Calculated properties

Within r²SCAN+U, CaO12Pd3V4 in R-3, rhombohedral is found to have an elastic constant (C11) of 350 GPa, an elastic constant (C12) of 147 GPa, an elastic constant (C13) of 168 GPa, an elastic constant (C33) of 364 GPa, an elastic constant (C44) of 114 GPa and an elastic constant (C14) of -13.5 GPa.
Within r2SCAN, GeO6Zr2 in P321, trigonal is found to have a calculated band gap of 3.9 eV.
BaMg3N4Ti in Cm, monoclinic was studied in r²SCAN shifted to the HSE06 gap, where its onset of direct absorption at 1 per μm equals 3.63 eV, its calculated onset above band gap equals 0.30 eV, its onset of direct absorption at 10 per μm equals 3.77 eV, its direct absorption at 589 nm equals 0.00 per μm and its efficiency of an ideal solar cell 0.5 μm thick by direct absorption equals 0.7 %.
Within LDA, AlLa2Si2 in Immm, orthorhombic is found to have an energy of formation of -0.7 eV/atom.
Na2O6PdTl2 in C2/m, monoclinic was studied in r2SCAN, where its calculated band gap equals 1.8 eV.
Within r²SCAN+rVV10 with HSE06 band edges, Ga vacancy in monoclinic GaTe in C2/m (site 4i at 0.26 0 0.7, in the growth that favours it most) is found to have a formation energy with Fermi level at valence band top (charge +1) of 1.93 eV, a formation energy with Fermi level at valence band top (charge -1) of 1.70 eV, a formation energy with Fermi level at valence band top (charge -2) of 2.96 eV and a formation energy with Fermi level at valence band top (charge -3) of 4.33 eV.
Within r²SCAN+rVV10, C10H12O4N2 in P-1, triclinic is found to have a mean Bader charge (C) of 0.50 e, a mean Bader charge (H) of 0.21 e, a mean Bader charge (O) of -1.23 e and a mean Bader charge (N) of -1.31 e.
AgAu2Ca in P4/mmm, tetragonal was studied in r2SCAN, where its resistivity times mean free path along worst axis equals 15.9 ×10⁻¹⁶ Ω m².